Computed values

Compound & Symmetry & Functional & r2SCAN electron effective mass along the lightest in-plane direction [m_0] & in-plane electron effective mass anisotropy m*_max/m*_min (r2SCAN) \\
\hline
LaMg2I7 & P2_1/m & derived from a calculation of effective masses (r²SCAN on HSE06+D3's structure, without spin-orbit coupling) & 0.83 & 5.0 \\